{"compound": "β-Ga2O3", "space_group": "C2/m", "system": "N on O's site next to Zr on Ga's site", "method": "r2SCAN", "remark": "N_O–Zr_Ga(+5) may not be converged; the host may rearrange around N_O–Zr_Ga(+5)", "complex binding energy (N_O⁺⁴ + Zr_Ga⁺¹ ⇌ (N_O-Zr_Ga)⁺⁵, positive means attraction) [eV]": -2.32}
{"compound": "bixbyite In2O3", "system": "Ti_In-Va_In", "method": "r2SCAN", "complex binding energy (Ti_In⁺¹ + Va_In⁻³ ⇌ (Ti_In-Va_In)⁻², positive means attraction) [eV]": 1.56}
{"compound": "beta-Si3N4", "space_group": "P63/m", "system": "P on Si's site next to interstitial H", "method": "r2SCAN", "complex binding energy (P_Si⁺¹ + H_i⁺¹ ⇌ (P_Si-H_i)⁺², positive means attraction) [eV]": -0.63, "complex binding energy (P_Si⁺¹ + H_i⁻¹ ⇌ (P_Si-H_i)⁰, positive means attraction) [eV]": 1.46, "complex binding energy (P_Si⁻¹ + H_i⁻¹ ⇌ (P_Si-H_i)⁻², positive means attraction) [eV]": 0.84}
{"compound": "α-Al2O3", "system": "C_Al-La_Al", "method": "PBE0", "remark": "C_Al–La_Al(-3) has rearranged away from the named sites; the host may rearrange around C_Al(-3)", "complex binding energy (C_Al⁻³ + La_Al⁰ ⇌ (C_Al-La_Al)⁻³, positive means attraction) [eV]": 0.92}
{"compound": "ordered Hf0.5Zr0.5O2", "space_group": "Pc", "system": "Ga_Hf-Ta_Hf, ordered arrangement of the alloy atoms", "method": "HSE06", "complex binding energy (Ga_Hf⁰ + Ta_Hf⁺¹ ⇌ (Ga_Hf-Ta_Hf)⁺¹, positive means attraction) [eV]": 0.21, "complex binding energy (Ga_Hf⁻¹ + Ta_Hf⁺¹ ⇌ (Ga_Hf-Ta_Hf)⁰, positive means attraction) [eV]": 0.35, "complex binding energy (Ga_Hf⁻¹ + Ta_Hf⁰ ⇌ (Ga_Hf-Ta_Hf)⁻¹, positive means attraction) [eV]": 0.07, "complex binding energy (Ga_Hf⁻¹ + Ta_Hf⁻¹ ⇌ (Ga_Hf-Ta_Hf)⁻², positive means attraction) [eV]": 0.03}
{"compound": "wurtzite ZnO", "space_group": "P63mc", "system": "Ag on Zn's site next to Sn on Zn's site", "method": "HSE06", "complex binding energy (Fermi energy at the valence band edge, positive means attraction) [eV]": 0.05, "complex binding energy (Fermi energy at mid-gap, positive means attraction) [eV]": 1.05, "complex binding energy (Fermi energy at the conduction band edge, positive means attraction) [eV]": 0.84, "complex binding energy (neutral defects, positive means attraction) [eV]": 2.23}
{"compound": "InGaZnO4", "space_group": "P2/m", "system": "N on O's site next to Si on Ga's site, an ordered alloy", "method": "HSE06", "remark": "N_O(+5) may not be converged", "complex binding energy (Fermi energy at the valence band edge, positive means attraction) [eV]": -3.03}
{"compound": "4H-SiC", "space_group": "P63mc", "system": "O_C-Va_C", "method": "HSE06", "complex binding energy (Fermi energy at the valence band edge, positive means attraction) [eV]": -1.59, "complex binding energy (Fermi energy at mid-gap, positive means attraction) [eV]": 1.28, "complex binding energy (Fermi energy at the conduction band edge, positive means attraction) [eV]": 2.04, "complex binding energy (neutral defects, positive means attraction) [eV]": 2.74}
{"compound": "monoclinic ZrO2", "system": "Sr_Zr-F_i", "method": "r2SCAN", "remark": "Sr_Zr–F_i(0) can rearrange into a lower defect; the host may rearrange around Sr_Zr–F_i(0); Sr_Zr–F_i can rearrange into a lower defect; the host may rearrange around Sr_Zr(0); the host may rearrange around F_i(0); F_i can rearrange into a lower defect", "complex binding energy (Sr_Zr⁰ + F_i⁰ ⇌ (Sr_Zr-F_i)⁰, positive means attraction) [eV]": 1.66}
{"compound": "GaN", "system": "Zn_Ga-Be_i", "method": "HSE06", "complex binding energy (Zn_Ga⁻¹ + Be_i⁺² ⇌ (Zn_Ga-Be_i)⁺¹, positive means attraction) [eV]": 1.47}
{"compound": "wurtzite AlN", "space_group": "P63mc", "system": "O on N's site next to Ti on Al's site", "method": "HSE06", "complex binding energy (O_N⁺¹ + Ti_Al⁺¹ ⇌ (O_N-Ti_Al)⁺², positive means attraction) [eV]": -0.76, "complex binding energy (O_N⁺¹ + Ti_Al⁰ ⇌ (O_N-Ti_Al)⁺¹, positive means attraction) [eV]": 0.30, "complex binding energy (O_N⁺¹ + Ti_Al⁻¹ ⇌ (O_N-Ti_Al)⁰, positive means attraction) [eV]": 1.21, "complex binding energy (O_N⁰ + Ti_Al⁻¹ ⇌ (O_N-Ti_Al)⁻¹, positive means attraction) [eV]": 1.23}
{"compound": "low quartz (SiO2)", "system": "F_O-Va_Si", "method": "r2SCAN", "remark": "F_O–v_Si(-3) may not be converged; the host may rearrange around v_Si(-2)", "complex binding energy (F_O⁻¹ + Va_Si⁻² ⇌ (F_O-Va_Si)⁻³, positive means attraction) [eV]": 6.16}
{"compound": "monoclinic HfO2", "system": "La_Hf-Zr_Hf", "method": "HSE06", "remark": "the host may rearrange around La_Hf(+1)", "complex binding energy (La_Hf⁺¹ + Zr_Hf⁰ ⇌ (La_Hf-Zr_Hf)⁺¹, positive means attraction) [eV]": -0.02}
{"compound": "GaAs", "system": "Be_Ga-Va_As", "method": "r2SCAN", "remark": "v_As can rearrange into a lower defect", "complex binding energy (Be_Ga⁻¹ + Va_As⁺³ ⇌ (Be_Ga-Va_As)⁺², positive means attraction) [eV]": 1.06, "complex binding energy (Be_Ga⁻¹ + Va_As⁺¹ ⇌ (Be_Ga-Va_As)⁰, positive means attraction) [eV]": 0.58}
{"compound": "diamond cubic Si", "space_group": "Fd-3m", "system": "Se on Si's site next to Te on Si's site", "method": "HSE06", "complex binding energy (Fermi energy at the valence band edge, positive means attraction) [eV]": 0.18, "complex binding energy (Fermi energy at mid-gap, positive means attraction) [eV]": 1.29, "complex binding energy (Fermi energy at the conduction band edge, positive means attraction) [eV]": 1.57, "complex binding energy (neutral defects, positive means attraction) [eV]": 1.57}
{"compound": "AlAs", "system": "C_As-Va_Al", "method": "r2SCAN", "remark": "C_As–v_Al(0) can rearrange into a lower defect; C_As–v_Al can rearrange into a lower defect; v_Al(+1) can rearrange into a lower defect; v_Al can rearrange into a lower defect", "complex binding energy (C_As⁻¹ + Va_Al⁺¹ ⇌ (C_As-Va_Al)⁰, positive means attraction) [eV]": -0.03}